Computed values

1. Pd1 Rh2 Sc3 Sn3 (No. 189): r²SCAN energy above the convex hull 17 meV/atom, cohesive energy (E$_{coh}$) 4.99 eV/atom, density of states at the Fermi level 0.25 per eV per atom, unrenormalised electronic heat capacity coefficient 5.31 mJ/(mol K²), mass density 7.87 g cm⁻³, DFT+SOC formation energy -0.890 eV/atom